Calculated properties

Task: estimate the r2SCAN result for the lanthanum copper neptunium sulfide La2CuNpS5 (space group Cmc2_1).
Answer: net magnetic moment 0.44 μB/atom

Q: What does r2SCAN give for the vanadium copper aluminum carbide V4CuAlC2 (space group P-6m2)?
A: The absorption of a small sphere in water (400 to 700 nm) is 14 μm²/μm³ and the absorption of a small sphere in water (700 to 1350 nm) is 5.0 μm²/μm³.

Q: What does r2SCAN+D3(BJ) give for ordered Zr0.5Ti1.5N (space group Amm2)?
A: The volume is 13.1 Å³/atom.

Task: estimate the PBEsol result for Ta4Nb3 (space group C2/m).
Answer: density of states within about 0.4 eV of the Fermi level 1.361 states/eV per atom

Q: What does r2SCAN give for GeLa2Pd2Sb (space group P-6m2)?
A: The volume is 24.5 Å³/atom.

Task: estimate the r2SCAN+rVV10 result for Ba2P7Br (space group P21/m).
Answer: electron density of states mass 1.2 m_e, effective density of conduction states at 300 K 3.3e+19 per cm³, distance to the next conduction band 0.00 eV, hole mass 0.66 m_e, hole density of states mass 1.8 m_e and effective density of valence states at 300 K 5.9e+19 per cm³

Task: estimate the r2SCAN result for intermetallic LaMg2Rh2 (space group I4/mmm).
Answer: interband ε2 (0.5 eV) 47, interband ε2 (0.75 eV) 28, interband ε2 (1 eV) 28, interband ε2 (1.25 eV) 29, interband ε2 (1.5 eV) 27 and interband ε2 (2 eV) 21

Q: What does r2SCANh give for the sodium iron arsenide Na3FeAs2 (space group Ibam)?
A: The calculated least direct gap is 1.46 eV, the density is 3.29 g/cm³ and the energy above competing phases is 4 meV/atom.